First-principles data

ZrTiC2 (Pmmn)
functional: PBEsol
volume of the conventional unit cell (8 atoms): 90.86 Å³
volume per atom: 11.36 Å³

La3Fe (Pnma)
functional: r2SCAN
volume of the conventional unit cell (Z = 4): 492.8 Å³

In2Al3As2Sb3 (Imm2)
functional: LDA
volume of the conventional unit cell: 557.6 Å³
number of formula units Z: 2

LiS2 (Pa-3)
functional: PBEsol
volume of the conventional unit cell (12 atoms): 210.5 Å³

dolomite-type MgCdC2O6 (R-3)
functional: PBE
volume of the conventional unit cell (hexagonal axes, 30 atoms): 322.4 Å³
volume per atom: 10.75 Å³

Ni4AgCuSn2 (Pm)
functional: PBE
volume of the conventional unit cell: 114.7 Å³
number of atoms in the cell: 8

Ba3Ti2O7 (Fmm2)
functional: HSE06
volume of the conventional unit cell: 686.4 Å³
number of formula units Z: 4

Mo2Si3C5 (R3m)
functional: r2SCAN
volume of the conventional unit cell (hexagonal axes): 338.3 Å³
number of formula units Z: 3

Ca2AuZn6 (P-3m1)
functional: SevenNet-l3i5 (machine-learned potential)
volume of the conventional unit cell: 173.2 Å³
number of formula units Z: 1

W2Al (I4/mcm)
functional: PBEsol
volume of the conventional unit cell (Z = 4): 181.4 Å³
volume per atom: 15.11 Å³

La2HfTcO7 (C222_1)
functional: r2SCAN
volume of the conventional unit cell (44 atoms): 629.6 Å³

CaCdOS (P63mc)
functional: MACE-MPA-0+D3(BJ) (machine-learned potential)
volume of the conventional unit cell (8 atoms): 155.2 Å³

Hf4Al3 (P6/mmm)
functional: PET-OMat-S (machine-learned potential)
volume of the conventional unit cell: 134.2 Å³
number of atoms in the cell: 7

Sc3Ag2Hg (P4/mmm)
functional: HSE12s
volume of the conventional unit cell (6 atoms): 124.6 Å³

gallium antimonide
functional: r2SCAN
volume of the conventional unit cell: 230.6 Å³
number of atoms in the cell: 8

A15 Mo3Ge (Pm-3n)
functional: MACE-MPA-0 (machine-learned potential)
volume of the conventional unit cell: 122.6 Å³
number of atoms in the cell: 8
volume per atom: 15.32 Å³

KLiAgVTe4 (I-4)
functional: LDA
volume of the conventional unit cell (Z = 2): 473.4 Å³

CoNiSi2 (Pmm2)
functional: PBE
volume of the conventional unit cell: 45.82 Å³
number of atoms in the cell: 4

W4C3 (R-3m)
functional: PBEsol
volume of the conventional unit cell (hexagonal axes, Z = 3): 234.4 Å³
volume per atom: 11.16 Å³

Ba2PbMoO6 (C2/m)
functional: HSE06
volume of the conventional unit cell (Z = 2): 319.3 Å³
volume per atom: 15.96 Å³

MgCo6P4 (P-6m2)
functional: LAK
volume of the conventional unit cell: 125.4 Å³
number of formula units Z: 1
volume per atom: 11.40 Å³

Li2B2Se5 (Cmcm)
functional: HSE06+D3
volume of the conventional unit cell: 765.4 Å³
number of atoms in the cell: 36
volume per atom: 21.26 Å³

Ba2SrNb2O8 (R-3m)
functional: vdW-DF3-opt2
volume of the conventional unit cell (hexagonal axes, Z = 3): 658.5 Å³

MnGeN2 (Pmc21)
functional: r2SCAN
volume of the conventional unit cell (8 atoms): 93.60 Å³
volume per atom: 11.70 Å³

YIn3N4 (P3m1)
functional: r2SCAN
volume of the conventional unit cell (8 atoms): 124.2 Å³
volume per atom: 15.53 Å³

NaLi5Se6 (R32)
functional: r2SCAN
volume of the conventional unit cell (hexagonal axes): 727.9 Å³
number of atoms in the cell: 36

Pb2SeTe (Pmc21)
functional: MACE-MPA-0 (machine-learned potential)
volume of the conventional unit cell: 269.7 Å³
number of formula units Z: 2

Sc3Mg2Pd3 (P6_3/mcm)
functional: r2SCAN
volume of the conventional unit cell (Z = 2): 299.7 Å³
volume per atom: 18.73 Å³

Bi2MgO4 (C2/m)
functional: r2SCAN+rVV10
volume of the conventional unit cell: 205.7 Å³
number of atoms in the cell: 14
volume per atom: 14.69 Å³

Ba3TaSe6 (C2/m)
functional: PBEsol
volume of the conventional unit cell: 609.9 Å³
number of formula units Z: 2

In2Se2S (I4_1/amd)
functional: r2SCAN+rVV10
volume of the conventional unit cell (Z = 16): 2130 Å³

Na4Pm3SmS8 (R-3m)
functional: r2SCAN
volume of the conventional unit cell (hexagonal axes): 1151 Å³
number of formula units Z: 3